Calculated properties

monoclinic Fe3(PO4)2·8H2O [C2/m] / r²SCAN+U+rVV10 shifted to the HSE06 gap / onset of direct absorption at 1 per μm: 5.45 eV / calculated onset above band gap: 1.55 eV / onset of direct absorption at 10 per μm: 6.78 eV / direct absorption at 589 nm: 0.00 per μm / efficiency of an ideal solar cell 0.5 μm thick by direct absorption: 0.0 %
Ga3WMo3Se11 [P321] / r²SCAN / electronic permittivity by r2SCAN: 9.92
cubic Lu2Y2C3 [I213], temperature: 300 / Boltzmann equation in r²SCAN / mean lattice thermal conductivity at 300 K by the Boltzmann equation in r2SCAN: 3.24 W/(m K) / lattice thermal conductivity in its worst direction at 300 K by the Boltzmann equation in r2SCAN: 3.24 W/(m K) / ratio of the best direction's lattice thermal conductivity to the worst's at 300 K by the Boltzmann equation in r2SCAN: 1.00 / mean width of the phonons, as a share of their frequency, at 300 K by the Boltzmann equation in r2SCAN: 2.08 % / share of the lattice thermal conductivity that is tunnelling between modes at 300 K by the Boltzmann equation in r2SCAN: 10.75 %
monoclinic Tl3Bi2NpTe6 [C2/m] / r²SCAN+rVV10 / sizes of spin moments (with spin-orbit coupling, Np): 3.68 μB
Sc2GeS [P63/mmc] / MACE-MPA-0 (machine-learned potential) / elastic constant C44: 56.15 GPa / Poisson's ratio (Hill average): 0.272 / longitudinal speed of sound in a polycrystal: 5.381 km/s / transverse speed of sound in a polycrystal: 3.010 km/s / elastic Debye temperature: 368.8 K
monoclinic Na3Mn2US6 [C2/m] / r²SCAN / electron density of states mass: 8.8 m_e / effective density of conduction states at 300 K: 6.6e+20 per cm³ / distance to the next conduction band of its spin: 0.01 eV / distance to the conduction bottom of the other spin: 0.34 eV / hole mass: 3.8 m_e / hole density of states mass: 5.3 m_e
Fe2Ni9Al [P4/mmm] / r²SCAN / net moment: 1.0 μB per atom
tetragonal CaAu2Ga2 [I4/mmm] / r²SCAN / mean Bader basin volume (Ca): 14.7 Å³ / mean Bader basin volume (Au): 25.8 Å³ / mean Bader basin volume (Ga): 17.9 Å³
cubic strontium scandate [Fd-3m] / r²SCAN / electronic permittivity by r2SCAN: 3.83
m-hafnium(IV) oxide, Ti–Y defect pair (Ti_Hf–Y_Hf) / HSE06 (remark: the host may rearrange around Ti_Hf–Y_Hf(+1); shallow levels aren't counted) / highest stable charge: 1 e
Na2Ir(OH)6 [P-1], (001) surface, ending in OH over Na / r²SCAN+rVV10 / empty surface states below conduction bottom: 0.36 eV / tensile surface stress averaged over directions: -0.2 N/m
SrCa2MoN4 [Pmn21], at 2 GPa / PBEsol / mean electron mass: 0.87 electron masses
tetragonal Sr2MnAsO6 [I4/m] / r²SCAN+U / mean spins with what they induce (Mn): 4 μB
tetragonal InGaAlBAs4 [I-4] / PBEsol / volume: 21 Å³ per atom
Mo(110) on Ti-ended PbTiO3(100) (tetragonal perovskite structure) / r²SCAN+rVV10 (remark: this method failed its lab check) / work of separation: 2.26 J/m² / work of adhesion (at most twice the metal's surface energy): 2.26 J/m² / contact angle: 109 degrees
triclinic C4H20Cl6Ir2O6 [P-1], +0.8% biaxial strain parallel to (001) / r²SCANh / calculated band gap: 3.4 eV
trigonal In7Sn2 [P-31m] / HSE12s / lowest optical phonon at the zone centre (negative if imaginary): 31.72 cm⁻¹
HgI2(001) (P42/nmc) on top of RbCaF3(100) (Pm-3m) / r²SCAN+rVV10 / work of separation: 0.225 J/m² / shortest distance across: 3.12 Å / interface dipole: 0.393 eV
orthorhombic Ca3Ge [Cmcm] / r²SCAN / cohesive energy: 2.99 eV/atom / density: 2.43 g/cm³
AgAlSiS4 [I-4], +1% biaxial strain in the (001) plane / PBEsol / static permittivity: 8
BaHfF6 [Fm-3m] / r²SCAN / calculated least direct gap with spin-orbit coupling: 7.93 eV
rhombohedral cesium hexafluoroaurate(V) [R-3], (11-20) face, slab thickness = 8.0 Å / r²SCAN+SOC (remark: doubtful: it includes the strain energy of another functional's geometry) / surface energy: 0.1 J/m²
tetragonal HfTa3Mn4 [P4/mmm] / r²SCAN / calculated band gap: 0.0 eV
trigonal CsCuIF [P3m1] / r²SCAN+rVV10 / distance to the next valence band: 0.00 eV
monoclinic Ce2UTaN4 [P2/m] / r²SCAN / net moment: 0.1 μB per atom
trigonal Ge3Te2Se(10-10) surface [P3m1], outermost layer GeTe, subsurface GeTe, from the bulk band edges / HSE06 / surface electron affinity: 4.0 eV
tetragonal SrCd2Ga2 [I4/mmm] / r²SCAN / shear modulus: 33.1 GPa / Young's modulus: 82.1 GPa / Poisson ratio: 0.24 / density: 6.41 g/cm³ / hydrostatic bulk modulus: 52.4 GPa / universal anisotropy index: 0.24
tetragonal Y2Ni3CuSi4 [P-4m2] / r²SCAN / mean Bader charge (Y): 1.73 e / mean Bader charge (Ni): -0.89 e / mean Bader charge (Cu): -0.39 e / mean Bader charge (Si): -0.10 e
hexagonal SnNbS2 [P63/mmc] / r²SCAN / mean Bader basin volume (Sn): 27.5 Å³ / mean Bader basin volume (Nb): 13.1 Å³ / mean Bader basin volume (S): 22.0 Å³
tetragonal PaOS [P4/nmm] / r²SCAN / mean Bader basin volume (Pa): 17.0 Å³ / mean Bader basin volume (O): 10.7 Å³ / mean Bader basin volume (S): 21.9 Å³
monoclinic La4SnGe3 [Cm], -2% biaxial strain parallel to (010) / PET-OMat-S (machine-learned potential) / lowest optical phonon at the zone centre (negative if imaginary): 52.94 cm⁻¹
orthorhombic BaCaZnBi2 [Cmc21] / HSE06 / calculated band gap: 0.4 eV